DFT results

Ir3TiZn2 [Cmmm]
functional: r2SCAN
bulk modulus B: 241 GPa